Calculated properties

| Crystal | Symmetry | Theory | Result |
|---|---|---|---|
| Nb2PdTe5 | C2/m | r2SCAN+rVV10 | states at the Fermi level per eV per atom of its element (Pd 4d) 0.23; states at the Fermi level per eV per atom of its element (Nb 4d) 0.69; states at the Fermi level per eV per atom of its element (Te 5s) 0.011; states at the Fermi level per eV per atom of its element (Te 5p) 0.19 |
| Sr2GaN | Pnma | r2SCAN+rVV10 | states at the Fermi level per eV per atom of its element (Sr 4d) 0.31; states at the Fermi level per eV per atom of its element (Ga 4s) 0.009; states at the Fermi level per eV per atom of its element (Ga 4p) 0.57; states at the Fermi level per eV per atom of its element (N 2p) 0.15 |